PBE+U predicts that HfTiO4 (space group P2/c) has a volume of the unit cell (12 atoms) of 156.7 Å³.

MS2 predicts that LiZrRhPb (space group F$\bar{4}$3m, no. 216) has a volume of the unit cell (16 atoms) of 274.0 Å³.

r²SCAN gives NbHfCN (space group I-4m2) a conventional cell volume of 184.8 Å³ and a number of atoms in the cell of 16.

SevenNet-l3i5 (machine-learned potential) gives PdSn$_{3}$P$_{4}$ (space group Fmm2, no. 42) a volume of the unit cell (32 atoms) of 795.9 Å³.

PBE+D3(BJ) predicts that β-InSe (space group P63/mmc) has a volume of the unit cell of 236.3 Å³ and a number of atoms in the cell of 8.

GFN1-xTB (tight binding) gives ordered In$_{0.5}$Ga$_{1.5}$O$_{3}$ (space group Cm, no. 8) a volume of the unit cell of 237.1 Å³, a number of atoms in the cell of 20 and a volume per atom of 11.85 Å³.

GGA-PBE predicts that half-Heusler HfPtGe (space group F-43m) has a conventional cell volume (12 atoms) of 235.4 Å³.

r2SCAN+rVV10 gives MnRh3Sb4 (space group Pm) a cell volume of 158.1 Å³, a number of formula units Z of 1 and a volume per atom of 19.76 Å³.